At the PBE level, ZnBe2Cl6 (zinc beryllium chloride) (P-4n2) shows a volume of the conventional unit cell of 455.9 Å³ and a number of formula units Z of 2.
At the LDA level, potassium hexaiodoplatinate(IV) (P4/mnc) shows a unit cell volume (Z = 2) of 596.4 Å³ and a volume per atom of 33.13 Å³.
According to HSE06, niobium diboride (Pmmn) has a unit-cell volume (Z = 2) of 62.73 Å³.
At the PBEsol level, BaSiO3 (Amm2) shows a conventional cell volume of 131.5 Å³, a number of formula units Z of 2 and a volume per atom of 13.15 Å³.